DFT (r2SCAN) run on CaFe4Al8 [I4/mmm, #139] finished: ρ = 4.13 g/cc, energy relative to competing phases = -25 meV atom⁻¹, cohesive energy per atom = 4.11 eV per atom, density of states at the Fermi energy = 0.46 per eV per atom
DFT (r2SCAN) run on ordered NpOBr0.5Cl0.5 [P4mm, #99] finished: net magnetic moment μ = 1.33 μB per atom
DFT (LDA) run on Sc3As2S [P-3m1, #164] finished: frequency of the lowest Γ-point optical mode (negative values denote imaginary frequencies) = 129.7 1/cm
SCAN+rVV10 run on BaSr4Ca [P4/mmm, #123] finished: theoretical VBM–CBM gap = 0.00 eV
r²SCAN with HSE06 band edges run on LiPrO2 [P21/c], O vacancy, site 4e at 0.07 0.63 0.8 finished: emission FWHM at 300 K for hole capture in charge state +1 = 0.58 eV
DFT (r2SCAN) run on Sc2Ni4Ga3 [Cmce, #64] finished: R at λ = 450 nm = 48 %, R at λ = 550 nm = 53 %, R at λ = 633 nm = 58 %, R at λ = 650 nm = 59 %
DFT (PBEsol) run on InSbSeTe2, sheet (remark: doubtful) finished: electron affinity χ = 4.87 eV
hybrid DFT (HSE06) run on Ag3AuTeSe [R3], +0.8% biaxial strain in the (0001) plane (remark: without LO-TO splitting) finished: highest-frequency Γ mode without LO–TO splitting = 203 1/cm
DFT (r2SCAN) run on ordered Ge0.125Si0.875 (100) [P-43m, #215], GeSi-terminated, with 2 Si beneath, from the bulk band edges finished: E_vac − E_VBM = 5.00 eV
DFT (r2SCAN) run on Zn4V2O9 [P21, #4] (remark: signs depend on the cell's orientation) finished: r61 (ionic) = 1.35 pm/V, r63 (ionic) = -0.59 pm/V, r22 (ionic) = 0.79 pm/V, r52 (ionic) = -0.48 pm/V, r12 (ionic) = 0.64 pm/V, r41 (ionic) = -0.39 pm/V
r²SCAN+rVV10 run on a-S-Sb-Te (21 at.% Sb and 18 at.% Te, balance S) (remark: a learned potential made the glass) finished: cv (harmonic, 500 K) = 0.356 kJ/(kg K), cv (harmonic, 600 K) = 0.359 kJ/(kg K)
r²SCAN + spin-orbit coupling run on LaNb(PO4)2(SO4) [Cc] finished: r2SCAN gap with SOC = 2.95 eV
DFT (r2SCAN) run on ZrRhIr2 [P4/mmm, #123] finished: elastic shear modulus = 152 GPa, Young's modulus = 383 GPa, Poisson ratio = 0.26, ρ = 15.6 g/cc, bulk modulus of elasticity = 270 GPa, universal anisotropic index = 0.45
DFT (r2SCAN) run on AgNiS2 [R-3m, #166] finished: 4d orbital population per Ag atom (occupied states) = 9.7, barycentre of the filled part of the Ag 4d band referenced to the Fermi energy = -4.31 eV, 3d orbital population per Ni atom (occupied states) = 8.5, barycentre of the filled part of the Ni 3d band referenced to the Fermi energy = -2.90 eV, 3p orbital population per S atom (occupied states) = 4.6, barycentre of the filled part of the S 3p band referenced to the Fermi energy = -3.93 eV
hybrid DFT (HSE06) run on MnCr2Ti3(PO4)6 [P1] finished: theoretical VBM–CBM gap = 1.83 eV
DFT (r2SCAN) run on LaPtPb3 [I4mm, #107] finished: heat of formation = -0.47 eV per atom